kieserite-type MgSeO4·H2O by r²SCAN → first-neighbor distance r(H–O) 0.99 Å, first-neighbor distance r(Se–O) 1.63 Å, first-neighbor distance r(Mg–O) 2.02 Å
C10H10Ag3N3O12S2 in #7 by r²SCAN+rVV10 → first-neighbor distance r(O–S) 1.46 Å, first-neighbor distance r(Ag–O) 2.34 Å
EuLu2S3 in P-3m1 by r²SCAN → first-neighbor distance r(Lu–S) 2.70 Å, first-neighbor distance r(Eu–S) 2.88 Å
Cs4PrAc3O8 in R-3m by r²SCAN → first-neighbor distance r(Pr–O) 2.48 Å, first-neighbor distance r(Ac–O) 2.54 Å, first-neighbor distance r(Cs–O) 3.16 Å
SnPuK2Br8 in #10 by r²SCAN+rVV10 → first-neighbor distance r(Pu–Br) 2.77 Å, first-neighbor distance r(Sn–Br) 2.77 Å, first-neighbor distance r(K–Br) 3.15 Å
Sc3FeAl3Si2 in P-62m by r²SCAN → first-neighbor distance r(Fe–Al) 2.53 Å, first-neighbor distance r(Al–Si) 2.58 Å, first-neighbor distance r(Sc–Fe) 2.73 Å
NiVP2 in #62 by r²SCAN → first-neighbor distance r(Ni–P) 2.23 Å, first-neighbor distance r(V–P) 2.39 Å
SnRu in #221 by r²SCAN → first-neighbor distance r(Ru–Sn) 2.78 Å
Co2MnTi in #123 by r²SCAN → first-neighbor distance r(Mn–Co) 2.53 Å, first-neighbor distance r(Ti–Co) 2.53 Å
Rb2VSeS2 in C2/m by r²SCAN+rVV10 → first-neighbor distance r(V–S) 2.15 Å, first-neighbor distance r(V–Se) 2.28 Å, first-neighbor distance r(Rb–S) 3.28 Å
Rh4MgSc3 in #166 by r²SCAN → first-neighbor distance r(Sc–Rh) 2.70 Å, first-neighbor distance r(Mg–Rh) 2.76 Å
PtNi8W2 in #12 by r²SCAN → first-neighbor distance r(W–Ni) 2.46 Å, closest Ni–Ni contact distance 2.50 Å, first-neighbor distance r(Ni–Pt) 2.55 Å